PBEsol+DMFT gives the Li₂NiO₃(010) surface (C2/m) (film 8.4 angstroms in thickness) a coefficient of the T-linear term in the electronic heat capacity of 24.198 mJ/(mol K²).
PBEsol+DMFT gives Fe₂LaSi (P6₃/mmc) a coefficient of the T-linear term in the electronic heat capacity of 61.60 mJ/(mol K²).
PBEsol+DMFT gives Se₈Sn₃V (P3̄m1) a coefficient of the T-linear term in the electronic heat capacity of 54.26 mJ/(mol K²).
PBEsol+DMFT gives Co₁₀FeNi (Pmm2) (P = 15 GPa) a coefficient of the T-linear term in the electronic heat capacity of 136.7 mJ/(mol K²).
PBEsol+DMFT gives RhSnZn (F4̄3m) a coefficient of the T-linear term in the electronic heat capacity of 3.612 mJ/(mol K²).
PBEsol+DMFT predicts that Pd2InHf (P4/mmm) (on the lattice of Pd2InAl) has a coefficient of the T-linear term in the electronic heat capacity of 6.096 mJ/(mol K²).
PBEsol+DMFT predicts that HfNaTe₄Ti (Cm) has a coefficient of the T-linear term in the electronic heat capacity of 14.154 mJ/(mol K²).
PBEsol+DMFT gives the BaCo₂Ge₂(100) surface (I4/mmm) (film 4.0 angstroms in thickness) a coefficient of the T-linear term in the electronic heat capacity of 15.675 mJ/(mol K²).
PBEsol+DMFT predicts that Pd2AgAuSb8 (I4/mmm) has a coefficient of the T-linear term in the electronic heat capacity of 12.47 mJ/(mol K²).
PBEsol+DMFT gives BiNiSbSn (Pm) a coefficient of the T-linear term in the electronic heat capacity of 6.048 mJ/(mol K²).
PBEsol+DMFT predicts that IrNiAg3Pt2 (Cm) (on the lattice of IrNiCu2Ag3) has a coefficient of the T-linear term in the electronic heat capacity of 29.302 mJ/(mol K²).
PBEsol+DMFT gives Ta2W3Mo2 (R-3m) a coefficient of the T-linear term in the electronic heat capacity of 6.776 mJ/(mol K²).
PBEsol+DMFT predicts that TiAg2 (I4/mmm) has a coefficient of the T-linear term in the electronic heat capacity of 11.886 mJ/(mol K²).
PBEsol+DMFT gives the (110) surface of TiNbWAl (P4mm) (9.2 Å film) a coefficient of the T-linear term in the electronic heat capacity of 7.564 mJ/(mol K²).
PBEsol+DMFT predicts that AlSnV₆ (Pm3̄) has a coefficient of the T-linear term in the electronic heat capacity of 58.960 mJ/(mol K²).
PBEsol+DMFT predicts that cubic perovskite SrNbO3 (Pm-3m) (at 10 GPa) has a coefficient of the T-linear term in the electronic heat capacity of 3.725 mJ/(mol K²).